First-principles data

SrCuScSe2S (Cmcm), at 600 K; DFT (r2SCAN); force from third-order IFCs as % of that from second-order IFCs at classical thermal displacements: 28; Γ_4ph as a percentage of Γ_total for heat-carrying phonons: 18; tunnelling contribution as a percentage of thermal conductivity: 16
CuIn5Se8 (P-42m), at 600 K; r2SCAN+rVV10; force from third-order IFCs as % of that from second-order IFCs at classical thermal displacements: 29; Γ_4ph as a percentage of Γ_total for heat-carrying phonons: 27; tunnelling contribution as a percentage of thermal conductivity: 10
Pb2(BO3)Br (P321), at 300 K; DFT (r2SCAN); force from third-order IFCs as % of that from second-order IFCs at classical thermal displacements: 17
β-diantimony tetroxide, at 300 K; DFT (r2SCAN); force from third-order IFCs as % of that from second-order IFCs at classical thermal displacements: 13; Γ_4ph as a percentage of Γ_total for heat-carrying phonons: 5; tunnelling contribution as a percentage of thermal conductivity: 3
La8O8Te3Se (P4/mmm), at 600 K; DFT (r2SCAN); force from third-order IFCs as % of that from second-order IFCs at classical thermal displacements: 20; Γ_4ph as a percentage of Γ_total for heat-carrying phonons: 18
BaGd2PdO5 (P4/mbm), at 600 K; DFT (r2SCAN); force from third-order IFCs as % of that from second-order IFCs at classical thermal displacements: 21; Γ_4ph as a percentage of Γ_total for heat-carrying phonons: 17; tunnelling contribution as a percentage of thermal conductivity: 31
Cu2CdSnSe2S2 (C2), at 300 K; DFT (r2SCAN); force from third-order IFCs as % of that from second-order IFCs at classical thermal displacements: 23; Γ_4ph as a percentage of Γ_total for heat-carrying phonons: 16; tunnelling contribution as a percentage of thermal conductivity: 2
InPO4 (I41/amd), at 300 K; DFT (r2SCAN); force from third-order IFCs as % of that from second-order IFCs at classical thermal displacements: 12; Γ_4ph as a percentage of Γ_total for heat-carrying phonons: 7; tunnelling contribution as a percentage of thermal conductivity: 6
CuMg(SO4)2 (P21/c), at 600 K; DFT (r2SCAN); force from third-order IFCs as % of that from second-order IFCs at classical thermal displacements: 18; Γ_4ph as a percentage of Γ_total for heat-carrying phonons: 25; tunnelling contribution as a percentage of thermal conductivity: 27
Na3VOS3 (Cmc21), at 300 K; DFT (r2SCAN); force from third-order IFCs as % of that from second-order IFCs at classical thermal displacements: 19